{"compound": "TaMoC₂", "space_group": "P4/mmm", "method": "LAK", "cell volume V [Å³]": 43.95, "number of formula units Z": 1}